{"formula": "In2AlGaN2Sb2", "sg": "No. 6", "xc": "r2SCAN+D4", "unit cell volume [Å³]": 174.9, "number of formula units Z": 1}
{"formula": "HgPtS2", "sg": "No. 88", "xc": "r2SCAN+rVV10", "unit cell volume (32 atoms) [Å³]": 644.2, "volume per atom [Å³]": 20.13}
{"formula": "27R-carborundum", "sg": "No. 160", "xc": "MEAM (force field)", "unit cell volume (hexagonal axes, Z = 27) [Å³]": 559.0}
{"formula": "BaSrTi2O6 (BST 50/50)", "sg": "No. 99", "xc": "LDA", "unit cell volume [Å³]": 119.1, "number of atoms in the cell": 10}
{"formula": "ordered Hf0.25Ti0.75O2", "sg": "No. 21", "xc": "GFN1-xTB (tight binding)", "unit cell volume [Å³]": 257.8, "number of atoms in the cell": 24}
{"formula": "Mg6SSe2Te3", "sg": "Cm", "xc": "PBE", "unit cell volume [Å³]": 713.2, "number of formula units Z": 2}
{"formula": "Hg2PCl", "sg": "No. 156", "xc": "optB88-vdW", "unit cell volume (4 atoms) [Å³]": 117.1, "volume per atom [Å³]": 29.28}
{"formula": "RaNaSF", "sg": "P4/nmm", "xc": "MS-PBEl", "unit cell volume (8 atoms) [Å³]": 196.9, "volume per atom [Å³]": 24.61}
{"formula": "VSnSb", "sg": "No. 70", "xc": "r²SCAN", "unit cell volume [Å³]": 973.0, "number of formula units Z": 16}
{"formula": "TiIrRhGa", "sg": "No. 119", "xc": "AM05", "unit cell volume (Z = 2) [Å³]": 111.3, "volume per atom [Å³]": 13.92}
{"formula": "Sm(HCO2)3", "sg": "R3m", "xc": "r²SCAN", "unit cell volume (hexagonal axes, 39 atoms) [Å³]": 384.1, "volume per atom [Å³]": 9.850}
{"formula": "Fe4Pd3Ni", "sg": "No. 139", "xc": "EAM (force field)", "unit cell volume (16 atoms) [Å³]": 207.0, "volume per atom [Å³]": 12.94}